## CaO$_3$Sr$_2$ (space group Fddd), at a temperature of 600 K
DFT (r2SCAN) results
a-axis κ$_{ph}$ within one 100 nm crystallite: 2.3 W/(m K)
phonon thermal conductivity in the b direction inside one 100 nm grain: 2.2 W/(m K)
intragranular κ$_{lat}$ along the c axis (grain size 100 nm): 2.0 W/(m K)

## MgO$_6$PtSr$_3$ (space group R$\bar{3}$c), at a temperature of 600 K
DFT (r2SCAN) results
a-axis κ$_{ph}$ within one 100 nm crystallite: 2.1 W/(m K)
phonon thermal conductivity in the b direction inside one 100 nm grain: 2.1 W/(m K)
intragranular κ$_{lat}$ along the c axis (grain size 100 nm): 3.0 W/(m K)

## SrInAsO (space group P63mc), at 300 K
DFT (r2SCAN) results
a-axis κ$_{ph}$ within one 100 nm crystallite: 4.0 W/(m K)
phonon thermal conductivity in the b direction inside one 100 nm grain: 4.0 W/(m K)
intragranular κ$_{lat}$ along the c axis (grain size 100 nm): 2.2 W/(m K)

## CsCuS (space group Cmcm), at a temperature of 300 K
r²SCAN+rVV10 results
a-axis κ$_{ph}$ within one 100 nm crystallite: 0.56 W/(m K)
phonon thermal conductivity in the b direction inside one 100 nm grain: 0.57 W/(m K)
intragranular κ$_{lat}$ along the c axis (grain size 100 nm): 1.5 W/(m K)

## ThSiO4 (space group I41/amd), at 600 K
DFT (r2SCAN) results
a-axis κ$_{ph}$ within one 100 nm crystallite: 4.8 W/(m K)
phonon thermal conductivity in the b direction inside one 100 nm grain: 4.8 W/(m K)
intragranular κ$_{lat}$ along the c axis (grain size 100 nm): 5.7 W/(m K)

## α-P3N5 (space group C2/c), at 300 K
DFT (r2SCAN) results
a-axis κ$_{ph}$ within one 100 nm crystallite: 9.5 W/(m K)
phonon thermal conductivity in the b direction inside one 100 nm grain: 5.9 W/(m K)
intragranular κ$_{lat}$ along the c axis (grain size 100 nm): 8.2 W/(m K)

## Ca$_3$S$_7$Sn$_2$ (space group P6$_3$), at a temperature of 300 K
r²SCAN+rVV10 results
a-axis κ$_{ph}$ within one 100 nm crystallite: 1.1 W/(m K)
phonon thermal conductivity in the b direction inside one 100 nm grain: 1.1 W/(m K)
intragranular κ$_{lat}$ along the c axis (grain size 100 nm): 3.2 W/(m K)

## Hf$_2$N$_2$Se (space group P$\bar{3}$m1), at a temperature of 600 K
DFT (r2SCAN) results
a-axis κ$_{ph}$ within one 100 nm crystallite: 6.8 W/(m K)
phonon thermal conductivity in the b direction inside one 100 nm grain: 6.8 W/(m K)
intragranular κ$_{lat}$ along the c axis (grain size 100 nm): 2.8 W/(m K)

## Ca2SnSe3 (space group P-3m1), at 300 K
r²SCAN+rVV10 results
a-axis κ$_{ph}$ within one 100 nm crystallite: 1.6 W/(m K)
phonon thermal conductivity in the b direction inside one 100 nm grain: 1.6 W/(m K)
intragranular κ$_{lat}$ along the c axis (grain size 100 nm): 1.4 W/(m K)

## P$_2$S$_6$V (space group P1), at a temperature of 600 K
r²SCAN+rVV10 results
a-axis κ$_{ph}$ within one 100 nm crystallite: 3.5 W/(m K)
phonon thermal conductivity in the b direction inside one 100 nm grain: 3.4 W/(m K)
intragranular κ$_{lat}$ along the c axis (grain size 100 nm): 1.2 W/(m K)

## AlAsSSi (space group P3m1), at a temperature of 300 K
r²SCAN+rVV10 results
a-axis κ$_{ph}$ within one 100 nm crystallite: 19 W/(m K)
phonon thermal conductivity in the b direction inside one 100 nm grain: 19 W/(m K)
intragranular κ$_{lat}$ along the c axis (grain size 100 nm): 1.1 W/(m K)

## CoO$_8$Se$_2$Sr (space group R$\bar{3}$), at a temperature of 300 K
r²SCAN+U results
a-axis κ$_{ph}$ within one 100 nm crystallite: 1.4 W/(m K)
phonon thermal conductivity in the b direction inside one 100 nm grain: 1.4 W/(m K)
intragranular κ$_{lat}$ along the c axis (grain size 100 nm): 1.1 W/(m K)